Calculated properties

formula & space group & case & method & calculated Kane parameter Ep for the transition across the lowest direct bandgap [eV] \\
\hline
Rb3ReO5 & P-1 & gap: HSE06, wavelength: 589, thickness: 500 & r2SCAN & 0.15 \\
alacranite (As8S9) & - & gap: G0W0, wavelength: 589, thickness: 500 & r2SCAN+rVV10 & 0.00 \\